| compound | theory | energy separation ΔE to the next valence band [eV] |
|---|---|---|
| scheelite calcium chromate(VI) | r2SCAN meta-GGA | 0.00 |